[r2SCAN+rVV10] intermetallic BaPtCd (F4̄3m): heat of formation = -0.5 eV per atom
[r2SCAN+rVV10] film of I4/mmm Y₂BiO₂(101) on P6₃/mmc Zr₃Al₃C₅(0001): work of separation (WoS) = 1.52 J m-2, minimum distance across the interface d_min = 1.83 angstrom, ΔΦ (Y₂BiO₂ relative to Zr₃Al₃C₅) = 0.89 eV
[PET-OMat-S (machine-learned potential)] intermetallic AgNi₃Cu₂ (P3̄m1), using the CoNi₃Cu₂ cell parameters: Hill shear modulus = 87.01 GPa, Young's modulus (Voigt–Reuss–Hill average) = 234.3 GPa, elastic stiffness constant C11 = 414.9 GPa, elastic stiffness constant C12 = 191.8 GPa, elastic stiffness constant C13 = 165.0 GPa, elastic stiffness constant C33 = 418.9 GPa
[r²SCAN] Co3Ir2 (P2/c): heat of formation = 0.1 eV per atom
[GGA-PBEsol] intermetallic Mo₆CoMn₂Ni₃ (P4mm): mean density of states in a window of roughly ±0.4 eV centred on EF = 0.974 states/eV per atom, electron spin polarization in an energy window around EF = -6.05 %, highest spin moment of any atom = 1.882 μ_B
[r2SCAN+rVV10] ZnInAsTe (R3m): theoretical density = 5.64 g/cc, formation energy with respect to competing phases = 10 meV atom⁻¹, atomisation energy per atom = 2.91 eV per atom
[r2SCAN+rVV10] I4/mcm V5Si3(100) on P42/mnm SnO2(100) (remark: this method failed a lab check: work of separation): work of separation (WoS) = 3.95 J m-2
[r²SCAN] bismuth copper molybdenum oxide BiCuMo₂O₈ (P1) (remark: signs depend on the cell's orientation): piezoelectric tensor component e31 = -0.16 C/m2, piezoelectric tensor component e32 = 0.08 C/m2, piezoelectric tensor component e33 = -0.88 C/m2, piezoelectric tensor component e34 = -0.02 C/m2, piezoelectric tensor component e35 = -0.38 C/m2, piezoelectric tensor component e36 = -0.27 C/m2
[r²SCAN] intermetallic CaAg₄Zn₂ (I4/mmm): unit-cell parameter a = 6.973 angstrom, c-axis length = 5.278 angstrom, theoretical density = 7.793 g/cc, mean distance to the closest neighbouring atom = 2.754 angstrom
[r²SCAN] intermetallic LaNi₃CuAl (P2/m): atomic volume = 15 Å3/atom
[r2SCAN+rVV10] TlCeAlSe4 (P21/m): average atomic basin volume of thallium from Bader analysis = 30.7 Å³, average atomic basin volume of cerium from Bader analysis = 19.9 Å³, average atomic basin volume of aluminum from Bader analysis = 5.7 Å³, average atomic basin volume of selenium from Bader analysis = 33.9 Å³
[r²SCAN] V3Zn (Cmmm): elastic modulus c11 = 161 GPa, elastic modulus c12 = 138 GPa, elastic modulus c22 = 226 GPa, elastic modulus c23 = 88.5 GPa, elastic modulus c33 = 226 GPa